Hf2CuZn16 (R3m, No. 160) was studied in r²SCAN, where its σ_abs/V for a small spherical nanoparticle in water at λ = 400–700 nm equals 10 μm²/μm³ and its σ_abs/V for a small spherical nanoparticle in water at λ = 700–1350 nm equals 4.9 μm²/μm³.

Within r²SCAN, LaRh6In5 (Cmmm, No. 65) is found to have a σ_abs/V for a small spherical nanoparticle in water at λ = 400–700 nm of 14 μm²/μm³ and a σ_abs/V for a small spherical nanoparticle in water at λ = 700–1350 nm of 5.3 μm²/μm³.